Computed values

crystal & symmetry & method & remark & result \\
\hline
tetragonal AlPaS4 & I41/amd, No. 141 & r2SCAN & - & unit cell volume (Z = 4) 571.2 Å³ \\
Ca2Cu2CoO2S2 & I4/mmm & MACE-MPA-0 (machine-learned potential) & doubtful: it relaxed to a cell whose proportions differ from the given one's by over 8% & unit cell volume 261.9 Å³; number of atoms in the cell 18; volume per atom 14.55 Å³ \\
hexagonal CaPd2Sn & P63/mmc, No. 194 & r2SCAN & - & cell volume V (Z = 2) 166.3 Å³ \\
hexagonal CoCu & P-6m2, No. 187 & PBEsol & - & unit cell volume (Z = 1) 21.77 Å³ \\
tetragonal La4ZrPb3O4 & I4mm, No. 107 & MACE-MPA-0 (machine-learned potential) & - & unit cell volume (24 atoms) 571.0 Å³ \\
rhombohedral LuTlSSe & R3m, No. 160 & MACE-MPA-0 (machine-learned potential) & - & cell volume (hexagonal axes, Z = 3) 324.2 Å³ \\
tetragonal MnNi2P & P4/mmm, No. 123 & PET-OMat-S (machine-learned potential) & - & volume of the unit cell 44.16 Å³; number of formula units Z 1 \\
trigonal K2NaRhH6 & P-3m1, No. 164 & MS1 & - & unit cell volume (Z = 1) 167.7 Å³; volume per atom 16.77 Å³ \\
Ga3AlN4 & Pmm2 & PBEsol & - & unit cell volume (8 atoms) 89.10 Å³ \\
orthorhombic Mg2TiPN4 & Fmm2, No. 42 & PBEsol & - & cell volume V (32 atoms) 362.4 Å³ \\
CaMgO2 & R-3m & r2SCAN & - & cell volume (hexagonal axes, Z = 3) 137.9 Å³ \\
cubic LiTl2YCl6 & Fm-3m, No. 225 & HSE06 & - & cell volume V 1106 Å³; number of atoms in the cell 40; volume per atom 27.66 Å³ \\